{"formula": "YMgAl", "sg": "#74", "xc": "r2SCAN meta-GGA", "V_zz at the Al nucleus [×10²¹ V/m²]": 1.44, "aluminum electric field gradient (EFG) asymmetry parameter": 0.02, "absolute value of the nuclear quadrupole coupling constant of aluminum [MHz]": 5.12, "highest Al NQR frequency [MHz]": 1.54}
{"formula": "η-carbide-type Ti3Cu3O", "xc": "r2SCAN meta-GGA", "V_zz at the Ti nucleus [×10²¹ V/m²]": -1.44, "titanium electric field gradient (EFG) asymmetry parameter": 0.49, "absolute value of the nuclear quadrupole coupling constant of titanium [MHz]": 8.62, "highest Ti NQR frequency [MHz]": 1.80, "V_zz at the O nucleus [×10²¹ V/m²]": -0.62, "oxygen electric field gradient (EFG) asymmetry parameter": 0.00}
{"formula": "Tl3GdBr6", "sg": "#5", "xc": "r2SCAN+rVV10", "V_zz at the Gd nucleus [×10²¹ V/m²]": 1.03, "gadolinium electric field gradient (EFG) asymmetry parameter": 0.82, "absolute value of the nuclear quadrupole coupling constant of gadolinium [MHz]": 31.6, "highest Gd NQR frequency [MHz]": 17.5}
{"formula": "K2MgB4N4H20", "sg": "#88", "xc": "r2SCAN meta-GGA", "V_zz at the N nucleus [×10²¹ V/m²]": -6.48, "nitrogen electric field gradient (EFG) asymmetry parameter": 0.46, "absolute value of the nuclear quadrupole coupling constant of nitrogen [MHz]": 3.20, "highest N NQR frequency [MHz]": 2.77}
{"formula": "HfZr2Ni3PdAs4", "sg": "#6", "xc": "r2SCAN meta-GGA", "V_zz at the Hf nucleus [×10²¹ V/m²]": -9.32, "hafnium electric field gradient (EFG) asymmetry parameter": 0.00, "absolute value of the nuclear quadrupole coupling constant of hafnium [MHz]": 760, "highest Hf NQR frequency [MHz]": 163}
{"formula": "Ba2Pt4Ga3Al", "sg": "P-4m2", "xc": "r2SCAN meta-GGA", "V_zz at the Ba nucleus [×10²¹ V/m²]": -1.20, "barium electric field gradient (EFG) asymmetry parameter": 0.04, "absolute value of the nuclear quadrupole coupling constant of barium [MHz]": 6.86, "highest Ba NQR frequency [MHz]": 3.43, "V_zz at the Al nucleus [×10²¹ V/m²]": -0.28, "aluminum electric field gradient (EFG) asymmetry parameter": 0.00}
{"formula": "Cu3SiSe2S2", "sg": "C2", "xc": "r2SCAN meta-GGA", "V_zz at the Si nucleus [×10²¹ V/m²]": -0.24, "silicon electric field gradient (EFG) asymmetry parameter": 0.77, "V_zz at the Se nucleus [×10²¹ V/m²]": 22.7, "selenium electric field gradient (EFG) asymmetry parameter": 0.15, "V_zz at the S nucleus [×10²¹ V/m²]": 9.54, "sulfur electric field gradient (EFG) asymmetry parameter": 0.09}
{"formula": "MgTi3V5O16", "sg": "#1", "xc": "r2SCAN+U", "V_zz at the Mg nucleus [×10²¹ V/m²]": 0.70, "magnesium electric field gradient (EFG) asymmetry parameter": 0.37, "absolute value of the nuclear quadrupole coupling constant of magnesium [MHz]": 3.35, "highest Mg NQR frequency [MHz]": 0.978}
{"formula": "Zr5Bi3P", "sg": "#193", "xc": "r2SCAN meta-GGA", "V_zz at the Bi nucleus [×10²¹ V/m²]": 32.7, "bismuth electric field gradient (EFG) asymmetry parameter": 0.56, "absolute value of the nuclear quadrupole coupling constant of bismuth [MHz]": 334, "highest Bi NQR frequency [MHz]": 54.2, "V_zz at the P nucleus [×10²¹ V/m²]": -0.78, "phosphorus electric field gradient (EFG) asymmetry parameter": 0.00}
{"formula": "Ca2AgAl3", "sg": "#194", "xc": "r2SCAN meta-GGA", "V_zz at the Ca nucleus [×10²¹ V/m²]": 0.45, "calcium electric field gradient (EFG) asymmetry parameter": 0.00, "absolute value of the nuclear quadrupole coupling constant of calcium [MHz]": 0.448, "highest Ca NQR frequency [MHz]": 0.096, "V_zz at the Ag nucleus [×10²¹ V/m²]": -0.54, "silver electric field gradient (EFG) asymmetry parameter": 0.00}
{"formula": "FeH2Cl2", "sg": "Cccm", "xc": "r2SCAN+U+rVV10", "V_zz at the Cl nucleus [×10²¹ V/m²]": 8.29, "chlorine electric field gradient (EFG) asymmetry parameter": 0.97, "absolute value of the nuclear quadrupole coupling constant of chlorine [MHz]": 16.4, "highest Cl NQR frequency [MHz]": 9.39}
{"formula": "NaBaGaSe3", "sg": "#62", "xc": "r2SCAN+rVV10", "V_zz at the Ba nucleus [×10²¹ V/m²]": -5.80, "barium electric field gradient (EFG) asymmetry parameter": 0.85, "absolute value of the nuclear quadrupole coupling constant of barium [MHz]": 33.1, "highest Ba NQR frequency [MHz]": 18.4}